DFT results

monoclinic Hf4ZrSe8Te2 in Cm | rVV10 | cell volume (30 atoms): 810.4 Å³
Si2CSn in Ama2 | DFT-r2SCAN | cell volume (Z = 4): 275.3 Å³
orthorhombic Hf2ZrVN4 in Pmm2 | PET-MAD-S 1.6 (machine-learned potential) | cell volume (8 atoms): 87.83 Å³
IrNi5 in Cmmm | DFT-PBEsol | cell volume: 132.8 Å³ | number of formula units Z: 2
hexagonal potassium bromide (KBr) in P63/mmc | r²SCAN+D4 | cell volume (Z = 2): 177.2 Å³ | volume per atom: 44.30 Å³
Ba2Tl2O5 in Ima2 | PET-MAD-S 1.6 (machine-learned potential) | cell volume: 657.2 Å³ | number of atoms in the cell: 36
tetragonal Cr5Ir4 in I4/mmm | r²SCAN+rVV10 | cell volume (18 atoms): 228.5 Å³
trigonal InGaN2 in P3m1 | vdW-DF-C09 | cell volume: 55.04 Å³ | number of atoms in the cell: 4